Calculated properties

[r2SCAN] Sr3(SeO3)2I2 in C2: volume of the conventional unit cell = 559.8 Å³, number of atoms in the cell = 26, volume per atom = 21.53 Å³
[PBEsol] CaLu2O4 in Fd-3m: volume of the conventional unit cell = 825.7 Å³, number of formula units Z = 8, volume per atom = 14.74 Å³
[r2SCAN] Ta8Cu7Hg2 in I4/mmm: cell volume V (Z = 2) = 532.8 Å³
[rVV10] LaThSe4Cl4 in C2: cell volume (20 atoms) = 592.4 Å³
[WC] Ti4AlN2S in P-6m2: volume of the conventional unit cell (8 atoms) = 100.2 Å³
[PBEsol] Sc4As3Se in Pm-3m: unit cell volume = 157.7 Å³, number of formula units Z = 1, volume per atom = 19.71 Å³
[PET-OMat-S (machine-learned potential)] NiAgCu2 in Pmm2: unit cell volume (4 atoms) = 52.29 Å³, volume per atom = 13.07 Å³
[MACE-MPA-0 (machine-learned potential)] VWN in P31m: conventional cell volume (9 atoms) = 103.5 Å³, volume per atom = 11.50 Å³
[PBEsol] HfS2 in Fm-3m: volume of the unit cell (Z = 4) = 233.6 Å³, volume per atom = 19.46 Å³
[r2SCAN] Sr2SeTe in R-3m: unit cell volume (hexagonal axes) = 410.7 Å³, number of formula units Z = 3
[r2SCAN+rVV10] In2ZrCl6 in P-3m1: cell volume = 243.7 Å³, number of formula units Z = 1
[r2SCAN] NbSn13 in Amm2: volume of the conventional unit cell (28 atoms) = 765.8 Å³, volume per atom = 27.35 Å³
[r2SCAN] LuYGaSbO7 in P4122: conventional cell volume = 521.0 Å³, number of atoms in the cell = 44
[r2SCAN] Cu2Ga4S6IBr in P1: unit cell volume = 309.3 Å³, number of formula units Z = 1
[PET-OMAD-S (machine-learned potential)] 4H-Cu in P63/mmc: cell volume V (4 atoms) = 45.31 Å³, volume per atom = 11.33 Å³
[PBEsol] Sc6Co4NiPd in I4/mmm: unit cell volume (24 atoms) = 363.6 Å³
[r2SCAN] MgPt4In4 in R-3m: unit-cell volume (hexagonal axes, 27 atoms) = 503.5 Å³
[PBE] Y2AlN3 in P-3m1: unit-cell volume = 75.95 Å³, number of formula units Z = 1
[PET-OMat (a learned potential that was trained on PBE), at its own relaxed structure and not DFT's] Pd2Al in Pnma: unit-cell volume (12 atoms) = 176.5 Å³
[SevenNet-l3i5 (machine-learned potential)] ordered Ge0.375Sn0.25Si0.375 in Cm: volume of the unit cell (16 atoms) = 400.3 Å³, volume per atom = 25.02 Å³
[r2SCAN+rVV10] ReNCl4 in I4: unit cell volume (12 atoms) = 270.3 Å³
[PBEsol] Y2Zr2O7 in C2/m: unit-cell volume = 353.9 Å³, number of atoms in the cell = 22, volume per atom = 16.09 Å³
[r2SCAN+rVV10] NaTl2PaBr8 in P2/m: volume of the unit cell = 442.6 Å³, number of atoms in the cell = 12, volume per atom = 36.88 Å³
[PBEsol] Pd2P in Fm-3m: unit cell volume (12 atoms) = 180.1 Å³, volume per atom = 15.00 Å³